formula	symmetry	method	result
CsOs2O6	Fd-3m, No. 227	r²SCAN	unit cell volume (Z = 8) 1048 Å³
MgBe2Nb2S6	Pm, No. 6	r²SCAN	unit cell volume (22 atoms) 369.6 Å³; volume per atom 16.80 Å³
LuY3C4Cl4	Cm, No. 8	r²SCAN+rVV10	unit cell volume 465.6 Å³; number of atoms in the cell 24
La7Ni8InO16(O2)8	P1, No. 1	r²SCAN+U	unit cell volume 611.0 Å³; number of atoms in the cell 48; volume per atom 12.73 Å³
Hf2Ti2N	Cmmm, No. 65	PET-OMAD-S (machine-learned potential)	unit cell volume (10 atoms) 160.6 Å³
Mn3NiAs8	P2/m	GGA-PBE	unit cell volume 190.8 Å³; number of formula units Z 1; volume per atom 15.90 Å³
CuNiSe2	P-3m1	r²SCAN	unit cell volume (4 atoms) 65.68 Å³
Fe6Ni3Si2Ge	Imm2, No. 44	GGA-PBEsol	unit cell volume (Z = 2) 263.4 Å³; volume per atom 10.97 Å³
ZrTiSi4	F222	optB86b-vdW	unit cell volume 370.1 Å³; number of formula units Z 4; volume per atom 15.42 Å³
Mg4Cu3Zn11	C2/m, No. 12	r²SCAN	unit cell volume 535.3 Å³; number of formula units Z 2
PtSi	Fm-3m	rVV10	unit cell volume 133.6 Å³; number of formula units Z 4
HfZrTa2Si2	I4mm, No. 107	LDA	unit cell volume 207.1 Å³; number of formula units Z 2
KFeO2	C2/c, No. 15	r²SCAN+U	unit cell volume 283.0 Å³; number of formula units Z 4
La2Pd4InGa	P-3m1, No. 164	r²SCAN	unit cell volume (8 atoms) 170.9 Å³
SnC	R3m, No. 160	HSE06	unit cell volume (hexagonal axes) 2668 Å³; number of atoms in the cell 168
WPt2Al4	C2/m, No. 12	r²SCAN	unit cell volume 218.7 Å³; number of atoms in the cell 14; volume per atom 15.62 Å³